Computed values

| Compound | Space group | Functional | Remark | Result |
|---|---|---|---|---|
| SnGeSTe | Cm, #8 | SevenNet-0 (machine-learned potential) | doubtful: it relaxed to a cell whose proportions differ from the given one's by over 8% | unit cell volume 461.4 Å³; number of atoms in the cell 16 |
| RbPrCr$_{2}$O$_{8}$ | P$\bar{3}$m1, #164 | DFT (r2SCAN) | - | unit cell volume (12 atoms) 235.2 Å³ |
| YMgAl$_{4}$ | F$\bar{4}$3m, #216 | MACE-MPA-0 (machine-learned potential) | - | unit cell volume 469.2 Å³; number of formula units Z 4 |
| KSr$_{2}$Ni$_{5}$Ge$_{5}$ | P4/nmm, #129 | r²SCAN+rVV10 | - | unit cell volume 487.5 Å³; number of atoms in the cell 26 |
| HfZr$_{2}$Pt$_{3}$Sn$_{3}$ | Amm2, #38 | DFT (r2SCAN) | - | unit cell volume 356.8 Å³; number of formula units Z 2 |
| Li2BaTa2O7 | I4/mmm | r²SCAN+rVV10 | - | unit cell volume 285.8 Å³; number of atoms in the cell 24 |
| RuIr3Si8 | C2/m | DFT (PBE) | - | unit cell volume (Z = 2) 372.5 Å³; volume per atom 15.52 Å³ |
| Hg$_{2}$SeTe | P3m1, #156 | PET-MAD-S 1.6 (machine-learned potential) | - | unit cell volume 391.5 Å³; number of formula units Z 3 |
| TlO$_{3}$Cl | R3m, #160 | DFT (PBEsol) | - | unit cell volume (hexagonal axes) 252.2 Å³; number of atoms in the cell 15 |
| HoNiO$_{3}$ | Pnma, #62 | DFT (r2SCAN) | - | unit cell volume (Z = 4) 207.2 Å³ |
| NaPt$_{3}$TlPb | P6$_{3}$/mmc, #194 | r²SCAN+rVV10 | - | unit cell volume (Z = 2) 258.5 Å³; volume per atom 21.54 Å³ |
| CsTl$_{2}$NbTe$_{4}$ | I$\bar{4}$2m, #121 | hybrid DFT (HSE06) | - | unit cell volume 660.2 Å³; number of atoms in the cell 16 |
| Ag$_{2}$Cu$_{7}$Al$_{3}$ | Imm2, #44 | DFT (r2SCAN) | - | unit cell volume (Z = 2) 314.3 Å³; volume per atom 13.10 Å³ |
| Cs$_{4}$AuCuAs$_{2}$ | C2/m, #12 | PBEsol+D3(BJ) | - | unit cell volume (16 atoms) 488.4 Å³ |
| CsLiSn$_{4}$Cl$_{10}$ | I422, #97 | DFT (r2SCAN) | - | unit cell volume 914.8 Å³; number of formula units Z 2 |
| BaRu2Si2 | I4/mmm | DFT (r2SCAN) | - | unit cell volume 207.0 Å³; number of atoms in the cell 10 |
| Gd$_{2}$SnI$_{2}$ | P$\bar{3}$m1, #164 | r²SCAN+rVV10 | - | unit cell volume (5 atoms) 179.8 Å³ |
| elpasolite K$_{2}$NaInF$_{6}$ | - | DFT (LDA) | - | unit cell volume 585.7 Å³; number of formula units Z 4 |
| SrV2MoO8 | C2/m | DFT (PBEsol) | - | unit cell volume (24 atoms) 354.4 Å³ |
| Y3O4Cl | Cmcm | hybrid DFT (HSE06) | - | unit cell volume 540.5 Å³; number of formula units Z 4 |
| TaNi$_{6}$Si$_{4}$ | P$\bar{6}$m2, #187 | DFT (PBEsol) | - | unit cell volume (11 atoms) 128.2 Å³ |
| Fe2ZrS7 | Pmn21 | r²SCAN+rVV10 | - | unit cell volume (20 atoms) 336.6 Å³ |
| NaHF$_{2}$ | R$\bar{3}$m, #166 | r²SCAN+rVV10 | - | unit cell volume (hexagonal axes, 12 atoms) 136.8 Å³; volume per atom 11.40 Å³ |
| La$_{2}$PdZnAs$_{2}$O$_{2}$ | P$\bar{4}$m2, #115 | MACE-MPA-0 (machine-learned potential) | - | unit cell volume 147.6 Å³; number of formula units Z 1 |